DFT results

When Ba₂AgCu in R3m is calculated with HISS, the volume of the conventional unit cell (hexagonal axes) is 487.5 Å³ and the number of formula units Z is 3.

When MgBe2H6 in C222 is calculated with PBEsol, the cell volume V (Z = 2) is 171.9 Å³ and the volume per atom is 9.548 Å³.

We ran PBE+D3(BJ) on α-beryllium iodide and found that its volume of the unit cell (12 atoms) is 398.7 Å³.

We ran MS2 on Ca₇Nb₂O₁₂ in R32 and found that its unit cell volume (hexagonal axes) is 848.6 Å³, its number of formula units Z is 3 and its volume per atom is 13.47 Å³.

When MgCaZn3O5 in Imm2 is calculated with SevenNet-l3i5 (machine-learned potential), the unit cell volume (20 atoms) is 266.8 Å³.

We ran r2SCAN on L12 Ti₃Hg and found that its unit-cell volume is 72.00 Å³ and its number of atoms in the cell is 4.

We ran PBEsol on KScSn₂O₆ in P4/mmm and found that its cell volume (10 atoms) is 127.9 Å³ and its volume per atom is 12.79 Å³.

When YPd2Si2 in I4/mmm is calculated with PBEsol, the cell volume V (Z = 2) is 166.2 Å³ and the volume per atom is 16.62 Å³.

We ran SevenNet-0 (machine-learned potential) on YInSe3 in R3c and found that its unit-cell volume (hexagonal axes, Z = 6) is 847.7 Å³.

When TlBiO₂ in P2 is calculated with HSE06, the cell volume V is 680.6 Å³ and the number of formula units Z is 8.

We ran revPBE on Mg3Sb2 in P-3m1 and found that its unit cell volume is 136.1 Å³, its number of atoms in the cell is 5 and its volume per atom is 27.21 Å³.

We ran r2SCAN on CdZn₄S₅ in R3m and found that its unit cell volume (hexagonal axes) is 619.4 Å³, its number of formula units Z is 3 and its volume per atom is 20.65 Å³.

When tetragonal lead titanate is calculated with PET-OMat-S (machine-learned potential) (remark: doubtful: it relaxed to a cell whose proportions differ from the given one's by over 8%), the volume of the conventional unit cell is 70.22 Å³ and the number of atoms in the cell is 5.

We ran r2SCAN on Tl₄BaSI₄ in I4/mmm and found that its cell volume V (20 atoms) is 821.2 Å³.

When HgHF in P4/nmm is calculated with PBEsol+D3, the unit cell volume is 70.92 Å³ and the number of atoms in the cell is 6.

When MgZnGe2O6 in C2/c is calculated with MACE-MPA-0 (machine-learned potential), the cell volume is 482.6 Å³ and the number of formula units Z is 4.

When cadmium metasilicate in R32 is calculated with PBE, the conventional cell volume (hexagonal axes) is 317.1 Å³, the number of formula units Z is 6 and the volume per atom is 10.57 Å³.

We ran MACE-MPA-0 (machine-learned potential) on In₄NAs₃ in P3m1 and found that its volume of the unit cell is 207.4 Å³ and its number of formula units Z is 1.

We ran LDA on Ba2SiSe5 in Cm and found that its cell volume is 457.7 Å³, its number of atoms in the cell is 16 and its volume per atom is 28.61 Å³.

We ran r2SCAN+rVV10 on GaAlGe₂Si₄Te₂ in R3̄m and found that its unit-cell volume (hexagonal axes) is 1471 Å³ and its number of formula units Z is 6.

When CaLaCrMoO6 in Pc is calculated with r2SCAN+U, the unit cell volume (Z = 2) is 239.4 Å³.

We ran PBE on Sb₃V₃N₈ in Pm and found that its conventional cell volume (14 atoms) is 240.6 Å³.

We ran r2SCAN on rhodium silicide in P6₃/mmc and found that its unit-cell volume (4 atoms) is 58.40 Å³.

We ran PET-OMAD-S (machine-learned potential) on rock-salt SnTe in Fm-3m and found that its volume of the unit cell (8 atoms) is 247.8 Å³.

When CsTi₂W₈Si₂₀N₄₀ in Pm is calculated with r2SCAN, the unit cell volume (Z = 1) is 947.9 Å³.

We ran PET-OMat-S (machine-learned potential) on C49 titanium disilicide in Cmcm and found that its conventional cell volume (12 atoms) is 172.7 Å³ and its volume per atom is 14.39 Å³.

When Mg₈ZnIn₂ in Immm is calculated with r2SCAN, the unit cell volume is 481.1 Å³ and the number of formula units Z is 2.

When CeNiGe₃ in Cmmm is calculated with r2SCAN, the unit-cell volume (Z = 4) is 376.0 Å³ and the volume per atom is 18.80 Å³.

We ran LDA on CoAl2O4 in Fd-3m (remark: not the ground state) and found that its unit cell volume (56 atoms) is 512.4 Å³.

When LaYF6 in P2/m is calculated with SCAN, the unit cell volume is 128.1 Å³ and the number of formula units Z is 1.

When ZrTiTe4 in P2/m is calculated with r2SCAN+rVV10, the cell volume V is 174.0 Å³, the number of formula units Z is 1 and the volume per atom is 29.00 Å³.

When BaRhSn in P4/nmm is calculated with r2SCAN, the volume of the conventional unit cell is 174.8 Å³ and the number of atoms in the cell is 6.